DFT results

| crystal | space group | method | total magnetic moment [μB/formula unit] |
|---|---|---|---|
| YCuTe2 | P-3m1 | DFT (r2SCAN) | 0.00 |
| hexagonal Zr₂Mo₃Co | P6₃/mmc, no. 194 | DFT (r2SCAN) | 0.00 |